ordered Rb0.5K0.5CoO2 in I-4; r²SCAN; magnetic moment 0.00 μB/atom
CaF5Ga in C2/c; r²SCAN; magnetic moment 0.00 μB/atom
La2YAlC in P4/mmm; r²SCAN; magnetic moment 0.00 μB/atom
Cs2NaRhF6 in P63mc; r2SCAN+rVV10; magnetic moment 0.00 μB/atom
C2N7Na5 in I4/mmm; r2SCAN+rVV10; magnetic moment 0.00 μB/atom
CoH6MoO6 in P2_1; r2SCAN+U+rVV10 (remark: the magnetic order is undecided); magnetic moment 0.07 μB/atom
Sc3IrC4 in C2/m; PBE; magnetic moment 0.00 μB/atom
CoPt2RuSi4 in Pm, at 3 GPa; r²SCAN; magnetic moment 0.03 μB/atom
SrBeSi2 in Cmcm; vdW-DF-cx; magnetic moment 0.00 μB/atom
AcCuSb2 in P4/nmm; r2SCAN+rVV10; magnetic moment 0.00 μB/atom
Ca2H6PdRh in Fm-3m; r²SCAN; magnetic moment 0.00 μB/atom
As2Li2Si in I-42d; r²SCAN; magnetic moment 0.00 μB/atom